DFT results

With DFT-r2SCAN, we obtain for trigonal Ti2TaAlC2 (space group P3m1) a unit cell volume (12 atoms) of 154.4 Å³ and a volume per atom of 12.86 Å³.
With DFT-r2SCAN, we obtain for orthorhombic GdRhTe (space group Pnma) a unit cell volume (12 atoms) of 262.7 Å³ and a volume per atom of 21.89 Å³.
Calculations on monoclinic SbOF (space group P21/c) with PBEsol+D3 yield a unit cell volume of 175.8 Å³, a number of atoms in the cell of 12 and a volume per atom of 14.65 Å³.
Calculations on rhombohedral La2VNiO6 (space group R-3) with DFT-PBEsol (remark: not the ground state) yield a unit cell volume (hexagonal axes, 30 atoms) of 345.2 Å³ and a volume per atom of 11.51 Å³.
Calculations on monoclinic Li2NiMnTi2O8 (space group C2/m) with r2SCAN+U yield a unit cell volume of 287.0 Å³ and a number of formula units Z of 2.
With r2SCAN+rVV10, we obtain for monoclinic HfSiS4 (space group C2/m) a conventional cell volume (Z = 4) of 544.3 Å³ and a volume per atom of 22.68 Å³.
Calculations on orthorhombic AgAuCuSbTe4 (space group P222) with PBEsol+D3(BJ) yield a cell volume V (8 atoms) of 194.7 Å³.
Calculations on trigonal Bi14SnTcAs8S12 (space group P3m1) with r2SCAN+rVV10 yield a conventional cell volume (36 atoms) of 927.7 Å³.
Calculations on orthorhombic GeSiO4 (space group Pmn21) with SevenNet-l3i5 (machine-learned potential) yield a cell volume of 106.0 Å³ and a number of atoms in the cell of 12.
Calculations on tetragonal ZrAlSe (space group P4/nmm) with PET-OMat-S (machine-learned potential) yield a conventional cell volume of 119.8 Å³ and a number of formula units Z of 2.
Calculations on tetragonal PdS (space group P42/mmc) with DFT-PBEsol yield a unit-cell volume of 73.49 Å³, a number of atoms in the cell of 4 and a volume per atom of 18.37 Å³.
With PET-OMat-S (machine-learned potential), we obtain for CdHg3Te4 (space group Amm2) a unit cell volume (16 atoms) of 590.3 Å³.
Calculations on tetragonal RbTlI2 (space group P4/mmm) with r2SCAN+rVV10 yield a unit cell volume (4 atoms) of 180.4 Å³.
Calculations on Ge with DFT-PBEsol yield a unit-cell volume (8 atoms) of 184.0 Å³.
With DFT-r2SCAN, we obtain for rhombohedral Zr2CN (space group R-3m) a unit cell volume (hexagonal axes, Z = 6) of 302.2 Å³.
Calculations on CuGaAsCl (space group I212121) with PET-MAD-S 1.6 (machine-learned potential) yield a volume of the conventional unit cell (16 atoms) of 352.6 Å³.
Calculations on monoclinic Sb2P2Se3Te3 (space group Pm) with PBE+D3(BJ) yield a volume of the conventional unit cell of 531.9 Å³ and a number of formula units Z of 2.
With rSCAN, we obtain for rhombohedral MgZrN2 (space group R-3m) a unit cell volume (hexagonal axes) of 136.7 Å³ and a number of formula units Z of 3.
Calculations on monoclinic LaLuSi2O7 (space group C2) with DFT-r2SCAN yield a unit cell volume (Z = 2) of 295.4 Å³.
With PET-OMat-S (machine-learned potential), we obtain for tetragonal Pb2MoWO8 (space group I-4) a cell volume V of 375.4 Å³ and a number of formula units Z of 2.
With DFT-r2SCAN, we obtain for trigonal YTiSbO6 (space group P312) a unit cell volume of 112.5 Å³ and a number of atoms in the cell of 9.
With DFT-r2SCAN, we obtain for orthorhombic TiIrGe (space group Pnma) a volume of the conventional unit cell of 182.7 Å³, a number of formula units Z of 4 and a volume per atom of 15.23 Å³.
With PET-MAD-S 1.6 (machine-learned potential), we obtain for tetragonal Ga3As2Sb (space group I-4m2) a unit cell volume of 297.2 Å³ and a number of formula units Z of 2.
Calculations on tetragonal PtFeCo3Ni3 (space group P4mm) with AM05 yield a unit cell volume of 88.77 Å³ and a number of formula units Z of 1.